DFT results

r2SCAN run on Mg3RhPt2In3 [P-62m] finished: DOS(EF) = 0.36 per eV per atom
r2SCAN run on HfZrSnC [P-3m1] finished: DOS(EF) = 0.39 per eV per atom
r2SCAN run on Zr2Ti3Ni2 [C2/m] finished: DOS(EF) = 0.88 per eV per atom
r2SCAN run on Nb5W4Fe [P4/mmm] finished: DOS(EF) = 0.59 per eV per atom
r2SCAN+rVV10 run on Tl4AgPu3S8 [R-3m] finished: DOS(EF) = 0.56 per eV per atom
r2SCAN+rVV10 run on Sr3Al2Sb4 [C2/m] finished: DOS(EF) = 0.035 per eV per atom
r2SCAN run on HfIrAu [I4mm] finished: DOS(EF) = 0.44 per eV per atom
r2SCAN run on La6Ag3N2 [I4/mmm] finished: DOS(EF) = 0.98 per eV per atom
r2SCAN run on Ti2V2C3 [C2/m] finished: DOS(EF) = 0.38 per eV per atom
r2SCAN run on Ca3Rh2Zn9 [Immm] finished: DOS(EF) = 0.44 per eV per atom
r2SCAN run on Ca4PdAg [P4/mcc] finished: DOS(EF) = 0.63 per eV per atom
r2SCAN run on ScMg3 [Pm-3m] finished: DOS(EF) = 0.97 per eV per atom